Computed values

- TiTa2Nb2B6 in Cmmm: DFT (r2SCAN) single-crystal elastic constant C11 595 GPa, single-crystal elastic constant C12 114 GPa, single-crystal elastic constant C13 156 GPa, single-crystal elastic constant C22 589 GPa, single-crystal elastic constant C23 151 GPa, single-crystal elastic constant C33 507 GPa
- BaZrH2Cl8 in P-1: r2SCAN+rVV10 energy separation ΔE to the next valence band 0.07 eV